Calculated properties

Task: estimate the r2SCAN+rVV10 result for Rb2BaO2 (space group P-3m1, No. 164).
Answer: total magnetic moment per formula unit 0.00 μB

Q: What does r2SCAN give for BaMg4Pd (space group Pmma, No. 51)?
A: The total magnetic moment per formula unit is 0.00 μB.

Q: What does r2SCAN give for Eu3Ga2O7 (space group I4/mmm, No. 139)?
A: The total magnetic moment per formula unit is 19.00 μB.

Task: estimate the r2SCAN+rVV10 result for VSe2Br2 (space group P-1, No. 2).
Answer: total magnetic moment per formula unit 0.00 μB

Q: What does r2SCAN+U+rVV10 give for Cs3KCr2Br9 (space group P-3m1, No. 164)?
A: The total magnetic moment per formula unit is 7.00 μB.

Q: What does optB86b-vdW give for SbSBr (space group Pnma, No. 62)?
A: The total magnetic moment per formula unit is 0.00 μB.

Q: What does r2SCAN+rVV10 give for CsRbSn2I6 (space group Fm-3m, No. 225)?
A: The total magnetic moment per formula unit is 0.00 μB.

Q: What does r2SCAN give for La2Po2O7 (space group Fd-3m, No. 227)?
A: The total magnetic moment per formula unit is 0.00 μB.

Q: What does r2SCAN give for Ho2WO6 (space group P2/c) (remark: 4f moments left out)?
A: The total magnetic moment per formula unit is 0.00 μB.

Task: estimate the r2SCAN result for SrSnN2 (space group Pbca, No. 61).
Answer: total magnetic moment per formula unit 0.00 μB

Q: What does r2SCAN give for AcHfN2 (space group R-3m, No. 166)?
A: The total magnetic moment per formula unit is 0.00 μB.

Task: estimate the revPBE+D3 result for SrFe2As2 (space group I4/mmm, No. 139) (remark: in its own antiferromagnetic order).
Answer: total magnetic moment per formula unit 0.00 μB

Q: What does r2SCAN+U give for Ti3WO9 (space group C2, No. 5)?
A: The total magnetic moment per formula unit is 0.00 μB.

Task: estimate the r2SCAN result for Sc2SeS (space group P63/mmc, No. 194).
Answer: total magnetic moment per formula unit 0.00 μB

Task: estimate the r2SCAN+D3(BJ) result for V2S3Se (space group Pm, No. 6).
Answer: total magnetic moment per formula unit 1.97 μB

Task: estimate the mBEEF result for Cr4FeAl6 (space group Immm, No. 71) (remark: not the ground state).
Answer: total magnetic moment per formula unit 13.30 μB

Task: estimate the r2SCAN result for Cu2CdSiSe4 (space group I-42m, No. 121).
Answer: total magnetic moment per formula unit 0.00 μB

Task: estimate the r2SCAN result for Lu4O5 (space group I4/m).
Answer: total magnetic moment per formula unit 0.00 μB

Q: What does r2SCAN+U give for MgMnSiO5 (space group P-1, No. 2)?
A: The total magnetic moment per formula unit is 0.00 μB.

Task: estimate the PBEsol result for Li4Lu5Zr10N20 (space group C2/m, No. 12).
Answer: total magnetic moment per formula unit 0.00 μB

Task: estimate the r2SCAN+rVV10 result for Ni2MnSe4 (space group C2/m).
Answer: total magnetic moment per formula unit 2.00 μB

Task: estimate the WC result for NiMoF6 (space group R-3, No. 148).
Answer: total magnetic moment per formula unit 0.00 μB

Task: estimate the HISS result for VPt2S3Se3 (space group P3m1, No. 156) (remark: another spin order may be lower).
Answer: total magnetic moment per formula unit 1.27 μB

Q: What does PBEsol give for rock salt EuO?
A: The total magnetic moment per formula unit is 6.89 μB.